crystal & symmetry & functional & remark & alloy formation enthalpy from the I4/m parent compounds La₅TlSe₄ and La₅TlS₄ [meV per atom] \\
\hline
TlLa₅Se₂S₂ & Cm & BLYP & doubtful: it includes the strain energy of another functional's geometry & 4.619 \\